First-principles data

At the DFT-r2SCAN level, ErO(OH) in P21/m shows a Fröhlich α (electrons) of 2.35, a polaron binding energy E$_{pol}$ (electron) of 150 meV, a m*$_{pol}$ (electron) of 0.72 m_e, a hole–LO-phonon Fröhlich coupling α$_h$ of 4.68, a h⁺ polaron binding energy of 312 meV and a mean longitudinal optical phonon energy of 62 meV.

At the DFT-r2SCAN level, Ba$_7$Hf(BO$_3$)$_6$ in R$\bar{3}$ shows a Fröhlich α (electrons) of 3.59, a polaron binding energy E$_{pol}$ (electron) of 180 meV, a m*$_{pol}$ (electron) of 1.6 m_e and a mean longitudinal optical phonon energy of 48 meV.

At the DFT-r2SCAN level, AlSiP in R3m shows a Fröhlich α (electrons) of 0.175, a polaron binding energy E$_{pol}$ (electron) of 10 meV, a m*$_{pol}$ (electron) of 0.37 m_e, a hole–LO-phonon Fröhlich coupling α$_h$ of 0.171, a h⁺ polaron binding energy of 9.9 meV and a hole polaron effective mass of 0.56 m_e.

According to DFT-r2SCAN, SrMgAsF in P4/nmm has a Fröhlich α (electrons) of 1.65, a polaron binding energy E$_{pol}$ (electron) of 48 meV, a m*$_{pol}$ (electron) of 0.53 m_e and a mean longitudinal optical phonon energy of 28 meV.